Computed values

Mg1 Sn3 Te4 (Pm-3m) / r²SCAN / cell volume V 247.4 Å³ / number of formula units Z 1